First-principles data

* Ti2V2Si3Ni in Pm: GGA-PBE unit cell volume (8 atoms) 111.8 Å³
* CoRhZn2 in Fm-3m: GGA-PBEsol unit cell volume (16 atoms) 198.1 Å³
* ordered MgGe2TeS0.5Se1.5 in Cm: PET-OMAD-S (machine-learned potential) unit cell volume 543.7 Å³, number of atoms in the cell 24, volume per atom 22.66 Å³
* NbZrSnSe6 in R3: r²SCAN+rVV10 unit cell volume (hexagonal axes, Z = 3) 684.7 Å³, volume per atom 25.36 Å³
* BaSrFe2Rh2P4 in C222: r²SCAN unit cell volume (20 atoms) 365.6 Å³
* ordered MgZn0.25Cd0.75In in P-43m: HSE unit cell volume 295.7 Å³, number of atoms in the cell 12, volume per atom 24.64 Å³
* RhTi4N3 in P63/mmc: r²SCAN unit cell volume 174.4 Å³, number of formula units Z 2, volume per atom 10.90 Å³
* ordered Ba0.5Sr0.5TiO3 in P4/mmm: GGA-PBE unit cell volume 125.9 Å³, number of atoms in the cell 10
* NiAu5Pd2 in C222: GGA-PBEsol unit cell volume (Z = 2) 249.5 Å³
* MgCdSeS in Cm: LDA unit cell volume 400.8 Å³, number of atoms in the cell 16
* Li2Si2O5 in Ccc2: r²SCAN unit cell volume 406.1 Å³, number of atoms in the cell 36
* stannite Ag2CdGeSe4 in I-42m: r²SCAN+rVV10 unit cell volume (Z = 2) 416.6 Å³